DFT results

Within DFT-r2SCAN, cubic LiMgIrSn (F-43m) is found to have a net magnetization of 0.00 μB/atom.
Within DFT-r2SCAN, KGeNbO5 (Pna21) is found to have a net magnetization of 0.00 μB/atom.
cubic Yb2Ti2O7 (ytterbium titanate) (Fd-3m) was studied in DFT (LDA), where its net magnetization equals 0.18 μB/atom.
rhombohedral Li2Nb4O11 (R3c) was studied in DFT-HSE06, where its net magnetization equals 0.00 μB/atom.
Within r²SCAN+U, Rb3PuF7 (Cm) is found to have a net magnetization of 0.36 μB/atom.
rhombohedral Sc3CrO6 (R-3) was studied in r²SCAN+U, where its net magnetization equals 0.30 μB/atom.
triclinic W2Sb4O13 (P1) was studied in r²SCANh, where its net magnetization equals 0.00 μB/atom.
Within r²SCAN+U, rhombohedral NiCo2Ti3(PO4)6 (R3) is found to have a net magnetization of 0.11 μB/atom.